Calculated properties

BaSrBe₂Cl₈ (R3̄) was studied in r²SCAN+rVV10 shifted to the HSE06 gap, where its refractive index at long wavelengths equals 1.73, its electronic permittivity equals 3.00, its refractive index at 589 nm equals 1.75, its birefringence at long wavelengths equals 0.001, its birefringence at 589 nm equals 0.001 and its Abbe number equals 50.